First-principles data

- half-Heusler YPdSb (F-43m): SevenNet-l3i5+D3(BJ) (machine-learned potential) unit cell volume (12 atoms) 278.2 Å³, volume per atom 23.19 Å³
- HfZr2N3 (P-3m1): PET-OMAD-S (machine-learned potential) unit cell volume 69.87 Å³, number of formula units Z 1
- HfSiC2 (R3m, rhombohedral): DFT-r2SCAN volume of the unit cell (hexagonal axes, 12 atoms) 157.2 Å³
- TiPtZn (P4mm): DFT-r2SCAN cell volume V (Z = 2) 89.13 Å³
- HfGeTi2O8 (P3, trigonal): DFT-PBEsol unit cell volume (12 atoms) 293.3 Å³, volume per atom 24.44 Å³
- Bi2Se3 (R-3m): GFN1-xTB (tight binding) cell volume V (hexagonal axes) 367.9 Å³, number of atoms in the cell 15
- barium zinc oxide Ba4ZnO5 (I4, tetragonal): DFT-r2SCAN volume of the unit cell (Z = 2) 383.3 Å³
- magnesium palladium oxide MgPdO3 (R-3, rhombohedral): TM unit cell volume (hexagonal axes, Z = 6) 316.4 Å³